Simulation summary

GaAlPAs (P3m1) by DFT-PBEsol -> unit cell volume 172.1 Å³, number of formula units Z 2
Al3PAs2 (P3m1, trigonal) by DFT-PBE -> conventional cell volume 135.7 Å³, number of formula units Z 1, volume per atom 22.61 Å³
In2VCl2F2 (C2/m) by r²SCAN+U+rVV10 -> unit cell volume (Z = 2) 296.7 Å³, volume per atom 21.19 Å³
MgP2Cr2O10 (P1, triclinic) by DFT-PBE -> cell volume 169.5 Å³, number of formula units Z 1, volume per atom 11.30 Å³